First-principles data

LiRhI4 [C2/m]
functional: hybrid DFT (HSE06)
calculated bandgap: 1.3 eV

rhombohedral Y₄Ir₂Zn [R3̄m]
functional: DFT (r2SCAN)
shear elastic modulus: 29.6 GPa
Young's modulus: 80.3 GPa
Poisson's coefficient ν: 0.36
volumetric mass density: 8.30 g/cm^3
bulk modulus (K): 94.1 GPa
elastic anisotropy (universal index): 0.75

monoclinic Ti₂Mo₄Sn₃C₃ [C2/c]
functional: DFT (r2SCAN)
Fermi-level DOS including spin-orbit effects: 0.60 per eV per atom

orthorhombic KV(HPO₃)₂ [Cmc2₁], for T = 300 K
functional: r²SCAN+U
median v_g of heat-carrying phonons: 2.7 km/s

rhombohedral Li₃MoO₃F₃ [R3], under 6 GPa pressure
functional: DFT (LDA)
calculated bandgap: 4.1 eV

trigonal Y₂Se₃ [P3̄m1]
functional: HSE12
lowest zone-center optical phonon frequency (negative if imaginary): 74.37 cm⁻¹

monoclinic Ti₂Rh₂SbAs [Pm], point defect N_As, site at 0.25 0 0.24, multiplicity 1, Wyckoff letter a
functional: r²SCAN with HSE06 band edges
free-to-bound emission linewidth at room temperature (hole capture in charge state -2): 0.22 eV

monoclinic La₃Pd₂Al₄ [C2/m]
functional: DFT (r2SCAN)
nearest-neighbour bond length d(Pd–Al): 2.51 angstrom
nearest-neighbour bond length d(La–Al): 3.22 angstrom

tetragonal NiPdP [P4/nmm]
functional: DFT (r2SCAN)
EFG tensor eigenvalue V_zz for Ni: 0.42 ×10²¹ V/m²
η_Q(Ni): 0.00
magnitude of the Ni quadrupole coupling constant: 1.66 MHz
highest-frequency Ni NQR line: 0.831 MHz
EFG tensor eigenvalue V_zz for P: -2.08 ×10²¹ V/m²
η_Q(P): 0.00

orthorhombic C₇H₆CuN₄ [Cmcm]
functional: r²SCAN+rVV10
Pugh's ductility index (B/G): 2.82
longitudinal sound velocity: 4.60 km/s
v_t: 2.26 km/s
mean sound velocity v_m: 2.54 km/s
θ_D: 344 K
minimal lattice thermal conductivity (k_min): 1.1 W/m·K

amorphous HfSiO4, interstitial B, mean over sites
functional: DFT (r2SCAN)
remark: the same calculation in HSE06 failed its lab check; a learned potential made the glass
transition level ε(+3/+2) measured from the VBM: 3.24 eV
transition level ε(+2/+1) measured from the VBM: 1.91 eV
transition level ε(+3/+1) measured from the VBM: 2.57 eV

orthorhombic Na₂CuVO₄ [Pmn2₁]
functional: DFT (r2SCAN)
calculated bandgap: 1.9 eV

C5FeO5 [C2/c], at 8 GPa
functional: DFT (LDA)
electron effective mass m*: 4.34 m0

Co4SiSb2 [P63/mmc]
functional: DFT (r2SCAN)
formation energy: -0.1 eV/atom

cubic CrGa₁₂ [Im3̄]
functional: DFT (PBEsol)
bulk elastic modulus: 78 GPa

CaIn2S4 [Cmcm]
functional: hybrid DFT (HSE06)
calculated bandgap: 1.7 eV
measured: CaIn2S4 (Fd-3m): optical gap 2.03 eV (powder, direct, hydrothermal microspheres, UV-Vis DRS Tauc plot)

MgAu2Ga2 [P63/mmc]
functional: DFT (r2SCAN)
⟨q_Bader⟩(Mg): 1.61 e
⟨q_Bader⟩(Au): -1.33 e
⟨q_Bader⟩(Ga): 0.52 e

tetragonal Ti₂Ir₆B [P4/mmm]
functional: DFT (r2SCAN)
nearest-neighbour bond length d(Ir–B): 2.00 angstrom
nearest-neighbour bond length d(Ti–Ir): 2.70 angstrom

orthorhombic Bi₂OSe₂ [Cmc2₁]
functional: r²SCAN+rVV10
electron effective mass along a: 0.24 m0
b-axis electron effective mass: 0.43 m0
c-axis electron effective mass: 0.51 m0

monoclinic CsLiMgO₂ [C2/m]
functional: DFT (PBEsol)
lowest zone-center optical phonon frequency (negative if imaginary): 34.66 cm⁻¹

monoclinic Sc₂GeO₅ [P2₁/c]
functional: DFT (r2SCAN)
bulk elastic modulus: 146 GPa

ZrSe3 [P21/m], Sb on Se's site, site 2e at 0.61 0.25 0.83
functional: r²SCAN+rVV10 with HSE06 band edges
transition level ε(0/−1) measured from the VBM: 0.72 eV
transition level ε(0/−1) measured down from the CBM: 0.32 eV

hexagonal Ba₂Zn₂Sb₂O [P6₃/mmc], for T = 300 K
functional: r²SCAN+rVV10
cutoff frequency for 50% of the phonon heat transport: 50 cm⁻¹
cutoff frequency for 90% of the phonon heat transport: 109 cm⁻¹

tetragonal Ba₂MnTaO₆ [I4/mmm]
functional: r²SCAN+U
largest sphere-integrated spin magnetisation: 3.34 μ_B